Calculations on Hg3Cd2SeTe4 (space group Cm) with PET-OMat-S (machine-learned potential) yield a unit cell volume of 707.5 Å³ and a number of formula units Z of 2.
With DFT-r2SCAN, we obtain for AlPb2NbO6 (space group Pmm2) a unit cell volume (10 atoms) of 123.4 Å³ and a volume per atom of 12.34 Å³.
Calculations on trigonal NaMg2Bi2 (space group P-3m1) with r²SCAN+rVV10 yield a unit cell volume (Z = 1) of 148.9 Å³.
Calculations on orthorhombic BaInSn (space group Imm2) with DFT-r2SCAN yield a unit cell volume (12 atoms) of 417.4 Å³.
With DFT-r2SCAN, we obtain for rhombohedral MnTcBr6 (space group R3) a unit cell volume (hexagonal axes, 24 atoms) of 720.5 Å³.
With DFT-PBEsol, we obtain for monoclinic AlGa2P2Sb (space group Cm) a unit cell volume of 272.7 Å³, a number of atoms in the cell of 12 and a volume per atom of 22.73 Å³.
Calculations on orthorhombic Hf2TaFe4Ge4 (space group Immm) with MACE-MPA-0 (machine-learned potential) yield a unit cell volume of 323.1 Å³ and a number of atoms in the cell of 22.
With DFT-PBEsol, we obtain for Mo4Ir2PtAg (space group Pmm2) a unit cell volume (Z = 1) of 118.7 Å³.